compound, symmetry, theory, result
Ni6RhZn2, "C2/m, no. 12", DFT (r2SCAN), energy above hull 72 meV/atom; cohesive energy 4.13 eV/atom; states at Fermi level 0.86 per eV per atom; unenhanced Sommerfeld coefficient 18.18 mJ/(mol K²); density 9.47 g/cm³
Mg2Si2As3P, "C2, no. 5", DFT (r2SCAN), mean linear thermal expansion coefficient at 300 K 4.088 10⁻⁶/K; mean Grüneisen parameter at 300 K 0.530; heat capacity at constant pressure at 300 K 174.56 J/(mol K); entropy at 298.15 K 213.04 J/(mol K)